DFT results

Na2Pb3ZrS6 in C2/m, monoclinic / r²SCAN / EFG V_zz (Na) 0.32 ×10²¹ V/m² / quadrupole asymmetry parameter for sodium 0.92 / modulus of the sodium nuclear quadrupole coupling e²Qq/h 0.795 MHz / highest Na NQR frequency 0.450 MHz / EFG V_zz (Zr) 5.03 ×10²¹ V/m² / quadrupole asymmetry parameter for zirconium 0.09
AgHfGe2O7 in C2, monoclinic / r²SCAN / EFG V_zz (Ge) 3.40 ×10²¹ V/m² / quadrupole asymmetry parameter for germanium 0.48 / modulus of the germanium nuclear quadrupole coupling e²Qq/h 16.1 MHz / highest Ge NQR frequency 2.64 MHz
PbMnPtO6 in P-31c / r²SCAN / EFG V_zz (Pb) -4.96 ×10²¹ V/m² / quadrupole asymmetry parameter for lead 0.04 / EFG V_zz (Mn) 0.33 ×10²¹ V/m² / quadrupole asymmetry parameter for manganese 0.11 / modulus of the manganese nuclear quadrupole coupling e²Qq/h 2.66 MHz / highest Mn NQR frequency 0.795 MHz
La2CoGaO6 in R-3 / r2SCAN+U / EFG V_zz (La) 6.06 ×10²¹ V/m² / quadrupole asymmetry parameter for lanthanum 0.04 / modulus of the lanthanum nuclear quadrupole coupling e²Qq/h 30.2 MHz / highest La NQR frequency 6.47 MHz / EFG V_zz (Co) -0.36 ×10²¹ V/m² / quadrupole asymmetry parameter for cobalt 0.01
Ca2Mg3Au2Al in Cm / r²SCAN / EFG V_zz (Al) 0.97 ×10²¹ V/m² / quadrupole asymmetry parameter for aluminum 0.71 / modulus of the aluminum nuclear quadrupole coupling e²Qq/h 3.45 MHz / highest Al NQR frequency 0.958 MHz
lanthanum rhodate (LaRhO3) in Imma, orthorhombic / r²SCAN / EFG V_zz (La) -15.5 ×10²¹ V/m² / quadrupole asymmetry parameter for lanthanum 0.81 / modulus of the lanthanum nuclear quadrupole coupling e²Qq/h 77.1 MHz / highest La NQR frequency 15.4 MHz / EFG V_zz (Rh) -3.37 ×10²¹ V/m² / quadrupole asymmetry parameter for rhodium 0.85
Mo3Se2S4 in P-6m2 / r2SCAN+rVV10 / EFG V_zz (Se) -9.74 ×10²¹ V/m² / quadrupole asymmetry parameter for selenium 0.00
Ba2Ca3Pd4 in P21/c / r²SCAN / EFG V_zz (Ba) -4.53 ×10²¹ V/m² / quadrupole asymmetry parameter for barium 0.49 / modulus of the barium nuclear quadrupole coupling e²Qq/h 25.9 MHz / highest Ba NQR frequency 13.4 MHz